Computed values

DFT-PBEsol predicts that TiAlAg2 (Cmcm) has a formation energy of -0.11 eV per atom.